Calculations on C$_{2}$H$_{14}$F$_{4}$O$_{5}$TeZr in P$\bar{1}$ with HSE06+D3(BJ) yield a unit cell volume (54 atoms) of 534.9 Å³ and a volume per atom of 9.906 Å³.

Calculations on V$_{3}$Te$_{4}$ in P6$_{3}$/m with r2SCAN+SOC yield a unit cell volume (14 atoms) of 328.7 Å³ and a volume per atom of 23.48 Å³.

Calculations on Fe3Ir2 in I4/mmm with DFT (r2SCAN) yield a unit cell volume of 132.4 Å³ and a number of atoms in the cell of 10.

Calculations on CaCdSi in P4/nmm with PET-OMat-S (machine-learned potential) yield a unit cell volume of 141.5 Å³ and a number of formula units Z of 2.

With DFT (PBE), we obtain for Pb2FeBiO6 in P4/mmm a unit cell volume of 146.6 Å³ and a number of formula units Z of 1.

With DFT (LDA), we obtain for NbRh in Pm$\bar{3}$m a unit cell volume of 30.81 Å³ and a number of formula units Z of 1.

Calculations on P2Te5 in Fdd2 with DFT (r2SCAN) (remark: doubtful: it relaxed to a cell whose proportions differ from the given one's by over 8%) yield a unit cell volume of 2424 Å³ and a number of atoms in the cell of 56.

With r2SCAN+U, we obtain for NiMnIn2O6 in P21/c a unit cell volume (Z = 2) of 208.2 Å³.

Calculations on ZrSm₂PbO₇ in P4₁22 with DFT (r2SCAN) yield a unit cell volume (Z = 4) of 616.0 Å³.

Calculations on CsK$_{2}$I$_{3}$ in P$\bar{3}$m1 with DFT (PBEsol) yield a unit cell volume of 281.6 Å³ and a number of formula units Z of 1.

With DFT (r2SCAN), we obtain for PdPtSi$_{4}$ in Fdd2 a unit cell volume (Z = 8) of 764.3 Å³.

With DFT (r2SCAN), we obtain for Co$_{5}$GeSi$_{4}$ in P4/m a unit cell volume of 107.6 Å³, a number of formula units Z of 1 and a volume per atom of 10.76 Å³.

Calculations on AuSb2 in Fm-3m with DFT (PBEsol) yield a unit cell volume (Z = 4) of 310.5 Å³.

Calculations on LaNi2Sb2 in P4/nmm with DFT (r2SCAN) yield a unit cell volume (Z = 2) of 202.4 Å³.

With DFT (PBEsol), we obtain for PdCu$_{2}$Au$_{2}$ in C2/m a unit cell volume of 145.5 Å³ and a number of formula units Z of 2.

With DFT (LDA), we obtain for MoPt$_{3}$ in P4/mmm a unit cell volume of 58.64 Å³ and a number of formula units Z of 1.

With hybrid DFT (HSE06), we obtain for NpSn$_{3}$ in Pm$\bar{3}$m a unit cell volume (Z = 1) of 104.5 Å³.

With r2SCAN+U, we obtain for Ba$_{2}$Cu$_{3}$CmO$_{6}$ in P4/mmm a unit cell volume (12 atoms) of 180.2 Å³ and a volume per atom of 15.02 Å³.

With DFT (PBEsol), we obtain for In4As3Sb in Cm a unit cell volume of 476.7 Å³ and a number of atoms in the cell of 16.

With DFT (r2SCAN), we obtain for Hg$_{3}$O$_{2}$(SO$_{4}$) in P3$_{1}$ a unit cell volume of 442.2 Å³, a number of atoms in the cell of 30 and a volume per atom of 14.74 Å³.

Calculations on Na2Zn3Te4 in P-43m with DFT (PBEsol) yield a unit cell volume of 266.7 Å³, a number of formula units Z of 1 and a volume per atom of 29.64 Å³.

Calculations on TaNbN$_{2}$ in P$\bar{6}$m2 with RPBE yield a unit cell volume of 44.27 Å³, a number of formula units Z of 1 and a volume per atom of 11.07 Å³.

With PBE+D3(BJ), we obtain for InGaSe2 in R3m a unit cell volume (hexagonal axes) of 321.7 Å³ and a number of atoms in the cell of 12.

Calculations on NiAg$_{3}$ in P4/mmm with EAM (force field) yield a unit cell volume of 63.53 Å³, a number of atoms in the cell of 4 and a volume per atom of 15.88 Å³.

With DFT (r2SCAN), we obtain for HfZrSiGe in Pm a unit cell volume of 142.3 Å³, a number of formula units Z of 2 and a volume per atom of 17.79 Å³.

Calculations on La2Y2In3 in Cmmm with DFT (r2SCAN) yield a unit cell volume (14 atoms) of 417.8 Å³.

With PET-OMAD-S (machine-learned potential), we obtain for Cd4As2Se in P-6m2 a unit cell volume (Z = 1) of 201.9 Å³.

Calculations on SrSnSi$_{5}$N$_{8}$ in Pmn2$_{1}$ with hybrid DFT (HSE06) yield a unit cell volume of 364.8 Å³ and a number of atoms in the cell of 30.

With DFT (r2SCAN), we obtain for AgScZr2Te6 in P-31m a unit cell volume (10 atoms) of 302.9 Å³ and a volume per atom of 30.29 Å³.

With DFT (PBE), we obtain for Tm2CoPbGe in C2/m a unit cell volume of 428.2 Å³, a number of atoms in the cell of 20 and a volume per atom of 21.41 Å³.

Calculations on WS$_{2}$ in P6$_{3}$/mmc with DFT (LDA) yield a unit cell volume of 101.4 Å³ and a number of atoms in the cell of 6.

Calculations on Ag$_{8}$Hf$_{4}$SbO$_{4}$(PO$_{4}$)$_{7}$ in P1 with r2SCANh yield a unit cell volume of 754.0 Å³, a number of atoms in the cell of 52 and a volume per atom of 14.50 Å³.